C11H8Cl2N2OS (No. 2) / r²SCAN+rVV10 shifted to the HSE06 gap / onset of direct absorption at 1 per μm: 4.47 eV / calculated onset above band gap: 0.00 eV / onset of direct absorption at 10 per μm: 4.47 eV / direct absorption at 589 nm: 0.00 per μm / efficiency of an ideal solar cell 0.5 μm thick by direct absorption: 0.0 %
Ba2Nb2TeO10 (Pbca) / HSE / calculated least direct gap: 4.99 eV / calculated band gap with spin-orbit coupling: 4.96 eV / calculated least direct gap with spin-orbit coupling: 4.99 eV
CsNpSe3 (No. 221) / r²SCAN+rVV10 / elastic constant (C11): 115 GPa / elastic constant (C12): 11.0 GPa / elastic constant (C44): 14.6 GPa
Fe3Pd4Ni (No. 139) / HISS / density of states within about 0.4 eV of the Fermi level: 0.271 states/eV per atom / spin polarisation near the Fermi level: -31.82 % / largest spin moment on one atom: 3.603 μB
ScRhTe (No. 216), Ni_{Rh} center, 1 in 8 / HSE / calculated widest gap near the Fermi level: 0.970 eV / calculated gap between filled and empty levels: 0.000 eV
Y2Ti2O7 (C2/m), holes / HSE06 with spin–orbit coupling / Seebeck coefficient at 600 K (doping 1e+18 per cm³): 760 μV/K / Seebeck coefficient at 600 K (doping 1e+19 per cm³): 562 μV/K / Seebeck coefficient at 600 K (doping 1e+20 per cm³): 367 μV/K / Seebeck coefficient at 600 K (doping 1e+21 per cm³): 191 μV/K
Zr3Au2Cd (No. 123) / PET-OMat-S (machine-learned potential) / volume: 20.5 Å³/atom
LaZnPO (No. 129), Sm_{La} center, in the growth that favours it most / r²SCAN with HSE06 band edges / formation energy with Fermi level at valence band top (charge 0): 0.21 eV